Calculated properties

compound; symmetry; functional; result
Hf₂Al; #194; vdW-DF-cx; "unit cell volume 116.4 Å³; number of formula units Z 2"
Ge₂Sn₇C; #160; GFN1-xTB (tight binding); unit cell volume (hexagonal axes, 30 atoms) 804.3 Å³
cubic InN; -; LDA; "unit cell volume 122.3 Å³; number of formula units Z 4; volume per atom 15.29 Å³"
ordered In₀.₆Al₀.₄P₀.₂As₀.₈; #160; r2SCAN; "unit cell volume (hexagonal axes) 768.7 Å³; number of atoms in the cell 30"
CuPN₂; #122; HSE06; "unit cell volume 153.6 Å³; number of atoms in the cell 16"
Nb₂MnFe₃; #194; r2SCAN; "unit cell volume (12 atoms) 165.0 Å³; volume per atom 13.75 Å³"
YRuO₄; #14; r2SCAN; "unit cell volume 287.0 Å³; number of formula units Z 4"
Mo₃Ti; #223; r2SCAN; "unit cell volume 126.8 Å³; number of atoms in the cell 8; volume per atom 15.85 Å³"
ZrPt₂Ag; #139; PBEsol; unit cell volume (Z = 2) 131.4 Å³
TiCd; #129; PBE; "unit cell volume 76.91 Å³; number of formula units Z 2; volume per atom 19.23 Å³"
Sr₂ZnIrO₆; #87; r2SCAN; unit cell volume (20 atoms) 247.2 Å³
Si7C; P-4m2; mBEEF; "unit cell volume 137.5 Å³; number of atoms in the cell 8"